Computed values

first-order quasi-harmonic phonons in HSE06 (with r²SCAN's k-mesh correction) predicts that Hf7ZrO16 (space group P-1) has a Reuss bulk modulus B_R at 300 K (HSE06) of 210.2 GPa, an average linear CTE (300–1000 K, HSE06) of 6.8 ppm/K, a mean linear thermal expansivity α_V/3 at 300 K from HSE06 of 5.7 ppm/K, a HSE06-calculated mean Grüneisen constant at 300 K of 1.33, a constant-pressure heat capacity C_p at 300 K (HSE06) of 456 J/(mol K) and a HSE06-calculated thermal pressure slope α_V·K_T at 300 K of 3.58 MPa/K.